r2SCAN+rVV10 run on tetragonal MgMn2As2 (P42/nmc, No. 137) finished: energy of formation = -0.54 eV/atom
r2SCAN+rVV10 run on AgNiBr3 (R-3) finished: energy of formation = -0.54 eV/atom
PW91 run on LiCu3In2 (P-3m1) (remark: doubtful: it includes the strain energy of another functional's geometry) finished: energy of formation = 0.05 eV/atom
HSEsol run on CdAlCl5 (I-4) finished: energy of formation = -1.45 eV/atom